Calculated properties

## CsKAg₂O₄ (C2), -3% biaxial strain in the (001) plane, other dimensions held
r2SCAN results
lowest Γ-point phonon frequency excluding acoustic modes (imaginary reported as negative): 56.52 1/cm
average electronic part of the relative permittivity: 3.847
isotropically averaged refractive index n(λ → ∞): 1.961